First-principles data

| Formula | Space group | Case | Theory | Remark | Result | experiment |
|---|---|---|---|---|---|---|
| rutile SnO2 | - | Cu interstitial migration, doubly positive, unpaired electrons: 1 | RPA+ on r2SCAN's orbitals | this method missed its lab check | E_mig for diffusion along [0 0 1] 0.26 eV | - |
| Ca6AuSb2 | P-62m | (10-10) surface, 21.3 Å film | DFT-PBEsol | doubtful: the k-mesh, or the interpolation on it, may be too coarse | density of states N(E) averaged over approximately E_F ± 0.2 eV 0.358 states/eV per atom | - |
| Bi2Zr9N6 | P-62m | - | DFT-r2SCAN | the magnetic order is undecided | largest site-resolved magnetic moment 0.06 μB; magnetisation μ_0M 0.05 T; magnitude of the spin polarization at the Fermi level 24 % | - |
| VCo3Pd2 | C2/m | (312) facet | DFT-r2SCAN | - | electron work function 4.7 eV | - |
| La3GaO | Pm-3m | (100) facet | RPBE | - | non-dissociative N2 adsorption energy with the RPBE functional -1.85 eV | - |
| Ba8Rh2Ag | C2/m | - | DFT-r2SCAN | - | total magnetic moment per atom 0.0 μB/atom | - |
| KNaSn2Cl6 | R3 | (11-20) surface | r2SCAN+rVV10 | - | specific surface energy 0.2 J m-2 | - |
| Ni15IrGe4 | P4/mmm | - | DFT-r2SCAN | - | abs(m_spin) on Ir (SOC) 0.78 μB; total m_s (with SOC) 4.57 μB per formula unit | - |
| CaMg2In | F-43m | - | DFT-r2SCAN | - | stiffness matrix element C11 54.2 GPa; stiffness matrix element C12 30.7 GPa; stiffness matrix element C44 37.7 GPa | - |
| Ca3Pd8In | R3m | - | DFT-r2SCAN | - | volume-normalised absorption cross-section of a small spherical particle in water over 400–700 nm 20 μm²/μm³; volume-normalised absorption cross-section of a small spherical particle in water over 700–1350 nm 4.0 μm²/μm³ | - |
| Sc5BSe4 | R-3m | spin-orbit: if heavy | DFT-r2SCAN | - | electrical resistivity of a square nanowire 8 nm wide at room temperature (r2SCAN, with any SOC correction) 99.9 uOhm cm | - |
| MgNi2Ga2 | P4/mbm | - | DFT-r2SCAN | - | unscreened free-carrier plasma energy ħω_p 4.80 eV; position of the lowest plasmon resonance 14.85 eV; −ε′/ε″ (633 nm) 0.11; solar-weighted absorptance of an optically thick sample 41 %; fraction of daylight transmitted by a 10-nm-thick film 27 %; spectral extent of optical hyperbolicity 0.00 eV | - |
| Ba2TeF2 | I4/mmm | holes | r2SCAN + spin-orbit coupling | - | S (900 K, doping 1e+18 cm⁻³) 744 μV/K; S (900 K, doping 1e+19 cm⁻³) 546 μV/K; S (900 K, doping 1e+20 cm⁻³) 351 μV/K; S (900 K, doping 1e+21 cm⁻³) 178 μV/K | - |
| Ag2MnTeO6 | P-31c | - | DFT-r2SCAN | - | largest site-resolved magnetic moment 2.49 μB; magnetisation μ_0M 0.00 T; E(lowest non-FM order) − E(FM) -2 meV per magnetic atom | - |
| ε-FeSi | - | - | revPBE | - | E_f -0.5 eV per atom | formation enthalpy = -19 kcal/mol, or -0.412 eV/atom (298 K) |
| (ClO2)GeF5 | C222_1 | - | r2SCAN and r2SCAN+rVV10 | - | highest frozen-ion linear electro-optic coefficient 2.45 pm/V | - |
| CuMo2SbO8 | C2/c | electrons | r2SCAN + spin-orbit coupling | The undoped crystal's own electrons and holes change the coefficient by 10 μV/K or more up to 10¹⁸ per cm³ at 600 K and up to 10²⁰ at 900 K, and the second set's often at heavier doping and lower temperature too. Those values hang on the gap, and on giving electrons and holes the same relaxation time. r2SCAN usually makes a gap too narrow. HSE06 gives these bands a gap of 1.51 eV | S (600 K, doping 1e+18 cm⁻³) -594 μV/K; S (600 K, doping 1e+19 cm⁻³) -542 μV/K; S (600 K, doping 1e+20 cm⁻³) -349 μV/K; S (600 K, doping 1e+21 cm⁻³) -162 μV/K | - |
| Rh3Zn | P4/mmm | - | DFT-r2SCAN | - | density of states N(E) averaged over approximately E_F ± 0.2 eV 1.066 states/eV per atom; direction-averaged Drude plasma frequency 5.837 eV; intraband plasma energy for polarisation parallel to the basal plane 6.324 eV; intraband plasma energy for polarisation parallel to the c axis 4.713 eV; direction-averaged resistivity scaling figure of merit (ρ_0λ) 7.086 10⁻¹⁶ Ω m²; (ρλ)_ab 6.232 10⁻¹⁶ Ω m² | - |
| Co2Ni3 | I4/mmm | - | DFT-r2SCAN | - | total magnetic moment per atom 1.2 μB/atom | - |
| La6PSe5 | C2/m | - | r2SCAN+rVV10 | - | plasma frequency ω_p 4.00 eV; Fermi-surface rms average of v_F 5.93 ×10⁵ m/s; resistivity–mean free path product (ρλ) 18.9 ×10⁻¹⁶ Ω m²; minimum unscreened plasma frequency 3.72 eV; highest plasma frequency ω_p in any direction 4.23 eV; resistivity–mean free path product along the best axis 17.4 ×10⁻¹⁶ Ω m² | - |
| K3LiPtO4 | C2/c | - | r2SCAN shifted to the HSE06 gap | - | long-wavelength refractive index 2.03; high-frequency relative permittivity 4.12; real part of the complex refractive index at 589 nm 2.14; optical birefringence (λ → ∞) 0.357; refractive-index anisotropy at 589 nm 0.556; energy at which direct absorption first reaches 1 per micrometre 1.53 eV | - |
| ferroelectric orthorhombic ZrO2 | - | Cl_O center, Wyckoff position 4a (0.13, 0.43, 0.36) | DFT-HSE06 | further charges may be stable | charge-state transition level (+/0) referenced to the VBM 4.96 eV; charge-state transition level (+/0) under the CBM 0.54 eV; charge-state transition level (0/-) referenced to the VBM 4.99 eV; charge-state transition level (0/-) under the CBM 0.52 eV | - |
| orthorhombic ScSi(111)/cubic LuNiSb(110) | - | - | r2SCAN+rVV10 | this method failed a lab check: work of separation | work of separation (WoS) 2.07 J m-2 | - |
| MoO2Br2 | Cc | - | r2SCAN+rVV10 | - | monolayer thickness excluding van der Waals radii 4.81 Å; bulk interlayer spacing 7.48 Å; shortest distance between atoms in adjacent layers 3.75 Å | - |
| LaMnO4 | P2_1/c | - | r2SCAN+U | - | magnitude of e²qQ/h at the Mn site 31.4 MHz; position of the highest-frequency peak in the manganese NQR spectrum 8.90 MHz | - |
| CoMnSe3 | C2/m | - | r2SCAN+rVV10 | - | total magnetic moment per atom 1.0 μB/atom | - |
| CrN | Cmcm | - | DFT-r2SCAN | - | F_vib including zero-point energy at 50 K 79 meV atom⁻¹; F_vib including zero-point energy at 100 K 78 meV atom⁻¹; F_vib including zero-point energy at 200 K 74 meV atom⁻¹; F_vib including zero-point energy at 298 K 63 meV atom⁻¹; F_vib including zero-point energy at 600 K -4 meV atom⁻¹; F_vib including zero-point energy at 1000 K -146 meV atom⁻¹ | - |
| non-crystalline Ge0.15Te0.2Se0.65 | - | - | r2SCAN with HSE06's shift | a learned potential made the glass | RI at 1550 nm 2.969 | - |
| Ni6GaSi | P4/mmm | - | DFT-r2SCAN | - | bulk modulus B 220 GPa | - |
| HfZrV2Si2 | I4mm | - | PET-MAD-S 1.6 (machine-learned potential) | - | C44 100.2 GPa; ν_VRH 0.284 | - |
| NbTeI3 | P2/c | - | r2SCAN+rVV10 shifted to the HSE06 gap | - | calculated onset–gap separation (E_onset − E_gap) 0.21 eV; energy at which direct absorption first reaches 10 per micrometre 2.20 eV; α_dir(589 nm) 9.2 per μm; η_max of an ideal 0.5 μm thick solar cell (direct transitions only) 26.6 % | - |
| Sr2AlTaO6 | P6_3mc | - | DFT-HSE06 | - | cell volume per atom 13 Å3/atom | - |